Calculated properties

| crystal | space group | method | result |
|---|---|---|---|
| Co3AuSb12 | R-3 | r²SCAN+rVV10 | local magnetic moment on Co 0.36 μ_B |
| Cs3Mg2PuBr9 | P-3m1 | r²SCAN+U | local magnetic moment on Pu 5.56 μ_B |
| Rb4LiZn3F12 | Im-3m | r2SCAN | local magnetic moment on Zn 0.12 μ_B |
| trigonal As2EuMgZn | P3m1 | r2SCAN | local magnetic moment on Eu 6.84 μ_B |
| tetragonal Co3Pt | P4/mmm | r2SCAN | local magnetic moment on Pt 0.33 μ_B |
| ZrTi2Te4 | C2/m | r²SCAN+rVV10 | local magnetic moment on Zr -0.17 μ_B; local magnetic moment on Ti 0.80 μ_B |
| cubic GaMo4S8 | - | r2SCAN | local magnetic moment on Mo 0.17 μ_B |
| rhombohedral Al2Cl8CsHg | R-3 | r²SCAN+rVV10 | local magnetic moment on Hg 0.42 μ_B |
| hexagonal AgGe2Y6 | P-62m | r2SCAN | local magnetic moment on Ge -0.06 μ_B |
| cubic MnNi5Se8 | F-43m | r2SCAN | local magnetic moment on Mn 3.75 μ_B |
| triclinic C24H20CuN14O6 | P-1 | r²SCAN+rVV10 | local magnetic moment on Cu 0.66 μ_B |
| monoclinic CsMnP2S7 | C2 | r²SCAN+rVV10 | local magnetic moment on Mn 3.69 μ_B |
| KCuAsO4 | I-4 | r2SCAN | local magnetic moment on Cu 0.70 μ_B; local magnetic moment on O 0.06 μ_B |
| rhombohedral Cu2Ni15Sr2 | R-3m | r2SCAN | local magnetic moment on Sr -0.05 μ_B |
| NbMnPt2 | P4/mmm | r2SCAN | local magnetic moment on Nb -0.97 μ_B; local magnetic moment on Mn 3.32 μ_B |